Computed values

1. NaNbO2 (R-3m): MACE-MPA-0 (machine-learned potential) ΔE (vs. P3m1 phase) -322.6 meV atom⁻¹